Simulation summary

formula; space group; case; theory; remark; specific surface energy [J/m2]
orthorhombic Pt₂PdZnO₆(021) surface; No. 65; terminated by 2 O over O; DFT (r2SCAN); -; 1.43
monoclinic AlCs₃O₃(131̄) surface; No. 12; -; DFT (r2SCAN); -; 0.30
tetragonal Fe₂SmGe₂(001) surface; No. 139; -; DFT (r2SCAN); -; 1.58
rhombohedral Ba₂SbBr(0001) surface; No. 166; -; DFT (r2SCAN); may be polar; 0.54
monoclinic Ge₅Te₆(010) surface; No. 12; -; DFT (r2SCAN); -; 0.08
rhombohedral Zn₇Ta₆(112̄0) surface; No. 166; -; DFT (r2SCAN); -; 2.36
tetragonal AlPd₅I₂(001) surface; No. 139; terminated by I over 2 Pd; r2SCAN+rVV10; -; 0.20
monoclinic Ba₃Sb₂S₇(110) surface; No. 15; -; r2SCAN+rVV10; -; 0.46
trigonal Ca₃SeS₂(101̄0) surface; No. 164; terminated by half a plane of CaSe over CaS; DFT (r2SCAN); -; 1.07
MnNi4; Cmmm; (001) surface; DFT (r2SCAN); -; 2.49
orthorhombic HgCd₂Te₃(010) surface; No. 31; film thickness 13.8 Å; PET-OMat-S (machine-learned potential); -; 0.10
Si7C; P-43m; (210) surface; DFT (r2SCAN); -; 1.33
cubic Ga₄GeS₄(110) surface; No. 205; -; DFT (r2SCAN); -; 0.75
Y3Au3Sb4; I-43d; (110) surface; DFT (r2SCAN); -; 0.97
SrRh; R-3m; (0001) surface; DFT (r2SCAN); -; 0.23
orthorhombic Bi₂In₂CuAg(110) surface; No. 22; film thickness 7.2 Å; hybrid DFT (HSE06); doubtful: it includes the strain energy of another functional's geometry; 0.41
Ga2Te5; P21/c; (001) surface; r2SCAN+rVV10; may be polar; 0.32
trigonal Ta₃Fe₇O₁₈(0001) surface; No. 149; -; DFT (r2SCAN); may be polar; 0.69
triclinic Sc₇LuLa₈O₂₄(023̄) surface; No. 2; -; DFT (r2SCAN); -; 1.23
BaPt3Zn2; P6/mmm; (10-10) surface; DFT (r2SCAN); -; 1.25
orthorhombic ordered Hg₀.₅Cd₀.₅Te(010) surface; No. 55; -; DFT (r2SCAN); -; 0.19
monoclinic RhRu₅(100) surface; No. 12; film thickness 12.3 Å; DFT (PBEsol); -; 3.48
monoclinic MoTbO₄F(102̄) surface; No. 14; terminated by O over F and 2 O; DFT (r2SCAN); -; 0.47
hexagonal Ti₄SiN₃(202̄3) surface; No. 194; -; DFT (r2SCAN); -; 1.98